Computed values

Ag2GeTe3 (Cmc21, #36)
functional: GGA-PBEsol
unit-cell volume (Z = 4): 727.2 Å³

Ni2Se (P4/nmm, #129)
functional: revTPSS
unit-cell volume (6 atoms): 75.96 Å³

WMoSi3C5 (R3m, #160)
functional: SevenNet-l3i5 (machine-learned potential)
unit-cell volume (hexagonal axes): 342.3 Å³
number of atoms in the cell: 30

Mn2Rh2Sb (P4/nmm, #129)
functional: GGA-PBEsol
unit-cell volume (Z = 2): 152.2 Å³